| compound | space group | case | method | result |
|---|---|---|---|---|
| CuCo3Sn2S8 | Imm2 | at 300 K | r²SCAN | 50% thermal conductivity accumulation frequency at 100 nm grain size 61 cm-1; 90% thermal conductivity accumulation frequency at 100 nm grain size 161 cm-1 |
| MgZnS2 | I-42d | at 600 K | r²SCAN | 50% thermal conductivity accumulation frequency at 100 nm grain size 66 cm-1; 90% thermal conductivity accumulation frequency at 100 nm grain size 151 cm-1 |
| Cu2InGaO4 | P-3m1 | at 300 K | r²SCAN | 50% thermal conductivity accumulation frequency at 100 nm grain size 97 cm-1; 90% thermal conductivity accumulation frequency at 100 nm grain size 218 cm-1 |
| rhombohedral SnMg₄Si | R3̄m, #166 | at 300 K | r²SCAN | 50% thermal conductivity accumulation frequency at 100 nm grain size 80 cm-1; 90% thermal conductivity accumulation frequency at 100 nm grain size 218 cm-1 |
| triclinic Ni₉CuO₁₀ | P1̄, #2 | at 600 K | r2SCAN+U | 50% thermal conductivity accumulation frequency at 100 nm grain size 114 cm-1; 90% thermal conductivity accumulation frequency at 100 nm grain size 249 cm-1 |
| trigonal GaFeTeO₆ | P3̄1c, #163 | at 600 K | r2SCAN+U | 50% thermal conductivity accumulation frequency at 100 nm grain size 96 cm-1; 90% thermal conductivity accumulation frequency at 100 nm grain size 292 cm-1 |
| monoclinic MgV₂O₁₀P₂ | C2/m, #12 | at 600 K | r2SCAN+U | 50% thermal conductivity accumulation frequency at 100 nm grain size 105 cm-1; 90% thermal conductivity accumulation frequency at 100 nm grain size 427 cm-1 |
| monoclinic SnAg₃P₇ | P2₁/m, #11 | at 600 K | r²SCAN | 50% thermal conductivity accumulation frequency at 100 nm grain size 40 cm-1; 90% thermal conductivity accumulation frequency at 100 nm grain size 124 cm-1 |
| orthorhombic ScCuSrSe₂S | Cmcm, #63 | at 600 K | r²SCAN | 50% thermal conductivity accumulation frequency at 100 nm grain size 61 cm-1; 90% thermal conductivity accumulation frequency at 100 nm grain size 171 cm-1 |
| orthorhombic WCaBa₂N₄ | Fddd, #70 | at 300 K | r²SCAN | 90% thermal conductivity accumulation frequency at 100 nm grain size 375 cm-1 |
| beta-calcium pentafluoroaluminate | - | at 300 K | r²SCAN | 50% thermal conductivity accumulation frequency at 100 nm grain size 102 cm-1; 90% thermal conductivity accumulation frequency at 100 nm grain size 458 cm-1 |
| BaY2MgO5 | Immm | at 300 K | r²SCAN | 50% thermal conductivity accumulation frequency at 100 nm grain size 118 cm-1; 90% thermal conductivity accumulation frequency at 100 nm grain size 460 cm-1 |
| monoclinic BaSb₂B₄O₁₂ | C2/c, #15 | at 600 K | r²SCAN | 50% thermal conductivity accumulation frequency at 100 nm grain size 69 cm-1; 90% thermal conductivity accumulation frequency at 100 nm grain size 309 cm-1 |
| monoclinic Na₃ScB₂O₆ | P2₁/c, #14 | at 300 K | r²SCAN | 50% thermal conductivity accumulation frequency at 100 nm grain size 85 cm-1; 90% thermal conductivity accumulation frequency at 100 nm grain size 385 cm-1 |
| tetragonal actinium oxybromide | P4/nmm, #129 | at 600 K | r²SCAN | 50% thermal conductivity accumulation frequency at 100 nm grain size 65 cm-1; 90% thermal conductivity accumulation frequency at 100 nm grain size 329 cm-1 |
| cubic TaAgBa₂O₆ | Fm3̄m, #225 | at 600 K | r²SCAN | 50% thermal conductivity accumulation frequency at 100 nm grain size 75 cm-1; 90% thermal conductivity accumulation frequency at 100 nm grain size 270 cm-1 |
| hexagonal AlCdLa₃S₇ | P6₃, #173 | at 600 K | r²SCAN | 50% thermal conductivity accumulation frequency at 100 nm grain size 36 cm-1; 90% thermal conductivity accumulation frequency at 100 nm grain size 102 cm-1 |
| SnNbMoO6 | P42nm | at 600 K | r2SCAN+U | 50% thermal conductivity accumulation frequency at 100 nm grain size 105 cm-1; 90% thermal conductivity accumulation frequency at 100 nm grain size 243 cm-1 |
| rhombohedral Ni₂CrTi₃P₆O₂₄ | R3, #146 | at 300 K | r2SCAN+U | 50% thermal conductivity accumulation frequency at 100 nm grain size 76 cm-1; 90% thermal conductivity accumulation frequency at 100 nm grain size 217 cm-1 |
| monoclinic palladium(II) sulfite | P2₁/m, #11 | at 600 K | r2SCAN+rVV10 | 50% thermal conductivity accumulation frequency at 100 nm grain size 63 cm-1 |
| beta-lanthanum pentaborate | - | at 600 K | r²SCAN | 50% thermal conductivity accumulation frequency at 100 nm grain size 78 cm-1; 90% thermal conductivity accumulation frequency at 100 nm grain size 608 cm-1 |
| CuInMo2O8 | C2/c | at 300 K | r²SCAN | 50% thermal conductivity accumulation frequency at 100 nm grain size 72 cm-1; 90% thermal conductivity accumulation frequency at 100 nm grain size 264 cm-1 |
| orthorhombic CdMg₃O₄ | Pmmm, #47 | at 600 K | r²SCAN | 50% thermal conductivity accumulation frequency at 100 nm grain size 121 cm-1; 90% thermal conductivity accumulation frequency at 100 nm grain size 402 cm-1 |
| NiGeTeO6 | P-31c | at 600 K | r2SCAN+U | 50% thermal conductivity accumulation frequency at 100 nm grain size 102 cm-1; 90% thermal conductivity accumulation frequency at 100 nm grain size 288 cm-1 |